{"formula": "ZrBrCl", "sg": "#160", "xc": "r2SCAN+rVV10", "net moment [μB/formula unit]": 0.00}
{"formula": "Al10Ge2O19", "sg": "#6", "xc": "r2SCAN meta-GGA", "net magnetisation [μB per formula unit]": 0.00}
{"formula": "kyanite (Al2SiO5)", "sg": "#2", "xc": "HSE06 hybrid DFT", "total magnetic moment [μB per formula unit]": 0.00}
{"formula": "Pb12Ti11TcO35Cl", "sg": "#99", "xc": "r2SCAN meta-GGA", "net magnetic moment [μB per formula unit]": 0.00}